LuAgSSe (R-3m, #166)
functional: DFT-r2SCAN
lowest optical phonon at the zone centre (negative if imaginary): 48.15 cm⁻¹